Simulation summary

* HfTiCN in #156: PET-OMAD-S (machine-learned potential) unit-cell volume (4 atoms) 43.09 Å³